First-principles data

1. AgI₆InNaY (R3), (0001) biaxial strain, ε = -1%: DFT-HSE06 strain perpendicular to the (0001) plane 1.117 %
2. CSiZr₂ (P6₃/mmc), (0001) biaxial strain, ε = -0.5%: DFT-r2SCAN strain perpendicular to the (0001) plane 0.368 %